HISS predicts that AlB$_{2}$P$_{2}$Sb (P3m1) (using the GaB$_{2}$P$_{2}$Sb cell parameters) has a lowest Γ-point phonon frequency excluding acoustic modes (imaginary reported as negative) of 106.5 cm^-1. DFT-r2SCAN gives Cu$_{4}$Pd$_{5}$Fe (P4/mmm) a fractional change in magnetic moment per fractional change in volume of 0.15 and a B of 174 GPa. r2SCAN+rVV10 gives AuLi$_{3}$O (Pm$\bar{3}$m) a mean atomic volume of 12 Å3/atom. DFT-r2SCAN predicts that NiLa$_{4}$S$_{7}$ (C2/m) has a μ$_{0M}$ of 0.020 T and a spin polarization at the Fermi level of -56 %. r2SCAN+rVV10 gives HgGeAsBr (P3m1) an abs(C$_{Q}$) for As of 80.3 MHz, a highest As NQR frequency of 40.1 MHz, a main component V$_{zz}$ of the EFG tensor at Br of 5.33 ×10²¹ V/m², an asymmetry parameter of the electric field gradient at Br of 0.00, an abs(C$_{Q}$) for Br of 39.8 MHz and a highest Br NQR frequency of 19.9 MHz. DFT-r2SCAN gives Mn$_{4}$CrMo (F$\bar{4}$3m) a partial DOS of Mo 4d states at E$_{F}$ per eV and Mo atom of 0.84, a partial DOS of Cr 3d states at E$_{F}$ per eV and Cr atom of 0.70 and a partial DOS of Mn 3d states at E$_{F}$ per eV and Mn atom of 0.53. HSE06 + SOC gives holes in SrTeSe$_{2}$ (Pm) a Seebeck coefficient at 300 K and a carrier concentration of 1e+18 cm⁻³ of 428 μV/K, a Seebeck coefficient at 300 K and a carrier concentration of 1e+19 cm⁻³ of 236 μV/K, a Seebeck coefficient at 300 K and a carrier concentration of 1e+20 cm⁻³ of 97 μV/K and a Seebeck coefficient at 300 K and a carrier concentration of 1e+21 cm⁻³ of 33 μV/K. DFT-r2SCAN predicts that Co$_{2}$Zr$_{3}$Hf (Fmm2) has a mean atomic volume of 18 Å3/atom.